## Sr(OH)Cl (P63mc)
r2SCAN results
NLO coefficient d_powder: 0.61 pm/V
largest nonlinear optical coefficient d with fundamental and second harmonic polarised in the same direction: 1.22 pm/V
Miller's rule coefficient Δ: 0.140 pm/V

## EuCoGe3 (I4mm)
PBEsol results
total magnetic moment per atom: 1.33 μB per atom

## ordered Sn0.25Ge0.5Si0.25(110) surface (I-42d), terminated by Ge over SnSi
r2SCAN results
work function Φ: 4.79 eV

## Na2Sb4O7 (C2/c), point defect H_i, growth conditions giving the lowest defect formation energy
r²SCAN with HSE06 band edges results
remark: further charges may be stable
E_form at the VBM (q = +1): -0.97 eV
E_form at the VBM (q = -1): 4.30 eV